DFT results

monoclinic Ag4 Al3 Mg1 (space group C2/m); r²SCAN (remark: metallic, and in good metals electrons carry most of the heat); K/μ: 2.09; speed of longitudinal sound waves: 4.67 km/s; transverse speed of sound: 2.52 km/s; average sound velocity: 2.82 km/s; Debye characteristic temperature: 327 K; glass limit of κ_lat: 0.82 W/(m·K)
tetragonal Eu1 Ge3 Pd1 (space group I4mm); r²SCAN (remark: metallic, and in good metals electrons carry most of the heat); K/μ: 2.71; speed of longitudinal sound waves: 4.03 km/s; transverse speed of sound: 2.01 km/s; average sound velocity: 2.25 km/s; Debye characteristic temperature: 246 K; glass limit of κ_lat: 0.61 W/(m·K)
trigonal Ir2 Ni1 (space group P-3m1); r²SCAN (remark: metallic, and in good metals electrons carry most of the heat); K/μ: 1.73; speed of longitudinal sound waves: 5.45 km/s; transverse speed of sound: 3.11 km/s; average sound velocity: 3.46 km/s; Debye characteristic temperature: 436 K; glass limit of κ_lat: 1.2 W/(m·K)
monoclinic Ba1 O4 Si1 Sr1 (space group P2₁/m); r²SCAN; K/μ: 2.56; speed of longitudinal sound waves: 4.34 km/s; transverse speed of sound: 2.20 km/s; average sound velocity: 2.46 km/s; Debye characteristic temperature: 291 K; glass limit of κ_lat: 0.77 W/(m·K)
orthorhombic Au3 Ca2 Sb1 (space group Pmm2); r²SCAN (remark: metallic, and in good metals electrons carry most of the heat); K/μ: 2.47; speed of longitudinal sound waves: 3.20 km/s; transverse speed of sound: 1.64 km/s; average sound velocity: 1.84 km/s; Debye characteristic temperature: 192 K; glass limit of κ_lat: 0.44 W/(m·K)
Mg4B6O13 (space group I-43m); r²SCAN; K/μ: 1.97; speed of longitudinal sound waves: 10.2 km/s; transverse speed of sound: 5.62 km/s; average sound velocity: 6.26 km/s; Debye characteristic temperature: 893 K; glass limit of κ_lat: 2.7 W/(m·K)
hexagonal Ni1 S1 (space group P6₃/m); r²SCAN (remark: metallic, and in good metals electrons carry most of the heat); K/μ: 3.17; speed of longitudinal sound waves: 5.48 km/s; transverse speed of sound: 2.58 km/s; average sound velocity: 2.91 km/s; Debye characteristic temperature: 329 K; glass limit of κ_lat: 0.86 W/(m·K); vs experimental value: Ni1 S1 (phase not stated): Debye temperature = 287 K (calorimetric, from heat capacity near 40 K, apparently counted per formula unit rather than per atom)
monoclinic Ag1 Sc1 Se3 Sr1 (space group P2₁/m); r²SCAN; K/μ: 2.00; speed of longitudinal sound waves: 3.94 km/s; transverse speed of sound: 2.16 km/s; average sound velocity: 2.41 km/s; Debye characteristic temperature: 247 K; glass limit of κ_lat: 0.54 W/(m·K)
tetragonal Ga2 Mn1 Ni1 (space group P4/mmm); r²SCAN (remark: metallic, and in good metals electrons carry most of the heat); K/μ: 2.26; speed of longitudinal sound waves: 4.88 km/s; transverse speed of sound: 2.58 km/s; average sound velocity: 2.88 km/s; Debye characteristic temperature: 366 K; glass limit of κ_lat: 1.0 W/(m·K)
monoclinic H1 O5 S1 Y1 (space group P2₁/c); r²SCAN; K/μ: 1.72; speed of longitudinal sound waves: 5.75 km/s; transverse speed of sound: 3.29 km/s; average sound velocity: 3.65 km/s; Debye characteristic temperature: 488 K; glass limit of κ_lat: 1.4 W/(m·K)
monoclinic C₇H₅CdN₃S₂ (space group P2₁/c); r2SCAN+rVV10; K/μ: 2.37; speed of longitudinal sound waves: 3.37 km/s; transverse speed of sound: 1.75 km/s; average sound velocity: 1.96 km/s; Debye characteristic temperature: 248 K; glass limit of κ_lat: 0.69 W/(m·K)
rhombohedral Fe1 Ni2 O24 P6 Ti3 (space group R3); r2SCAN+U; K/μ: 2.39; speed of longitudinal sound waves: 7.97 km/s; transverse speed of sound: 4.13 km/s; average sound velocity: 4.62 km/s; Debye characteristic temperature: 601 K; glass limit of κ_lat: 1.7 W/(m·K)